Simulation summary

We ran r2SCAN on MgB12C2 in C2/c and found that its incompressibility is 236 GPa. We ran r2SCAN+rVV10 on La6Ga2ON in Fm-3m and found that its unscreened Drude plasma energy is 3.34 eV, its lowest plasmon frequency is 9.32 eV, its negative of the ratio of the real to the imaginary part of the permittivity at 633 nm is 0.46, its solar absorptivity of the opaque material is 42 %, its light transmittance τ_v of a 10 nm layer is 28 % and its mean interband ε″ (800–2500 nm) is 27. We ran r2SCAN on Ti5Te4 in I4/m and found that its mean net atomic charge of Ti from Bader analysis is 0.98 e and its mean net atomic charge of Te from Bader analysis is -1.22 e. We ran PBEsol on Ba2SrAg in P4/mmm and found that its electron-phonon resistivity at 300 K is 44.8 uOhm cm.